With r²SCAN, we obtain for ScPtZn3 in Pm-3m an ε2 at 0.5 eV excluding the intraband (Drude) term of 124, an ε2 at 0.75 eV excluding the intraband (Drude) term of 51, an ε2 at 1 eV excluding the intraband (Drude) term of 24, an ε2 at 1.25 eV excluding the intraband (Drude) term of 27, an ε2 at 1.5 eV excluding the intraband (Drude) term of 25 and an ε2 at 2 eV excluding the intraband (Drude) term of 14.
With r²SCAN, we obtain for Gd3Sb5O12 in I-43m a paramagnetic Curie temperature θp of -4.3 K.
Calculations on Na2LiIBr6 in P1 with r2SCAN+rVV10 yield a density of states effective mass for electrons of 5.6 mₑ, an effective density of states in the conduction band at room temperature of 3.3e+20 cm^-3, a splitting between the lowest and second-lowest conduction bands of 0.09 eV, an effective mass of holes of 1.8 mₑ, a hole density-of-states effective mass of 2.0 mₑ and a hole effective density of states (Nv) at room temperature of 6.9e+19 cm^-3.
With r²SCAN, we obtain for TaW3 in Cmmm a shear modulus μ of 129 GPa, an elastic modulus (E) of 337 GPa, a Poisson ratio (ν) of 0.31, a calculated density of 18.6 g/cm^3, a K of 289 GPa and a universal anisotropy factor AU of 0.08.